Within r2SCAN, GeMn₄N₂Zn (space group P6̄m2, #187) is found to have an average QTAIM charge of Mn of 1.01 e, an average QTAIM charge of Zn of -0.30 e, an average QTAIM charge of Ge of -0.56 e and an average QTAIM charge of N of -1.59 e.

Within r2SCAN, LaMgAuSi2 (space group I-4m2) is found to have a shear modulus μ of 53.2 GPa, a Young's modulus (Y) of 134 GPa, a Poisson's ratio (μ) of 0.26, a crystallographic density Dx of 6.93 g/cm^3, a modulus of hydrostatic compression of 92.1 GPa and a universal anisotropy index A^U of 0.13.